DFT results

Formula, Space group, Method, Result
MoAs, I41md, PBEsol, unit cell volume (8 atoms) 127.3 Å³
trigonal GeSc₄Te₇, "P3̄m1, No. 164", vdW-DF-cx, unit cell volume 344.5 Å³; number of atoms in the cell 12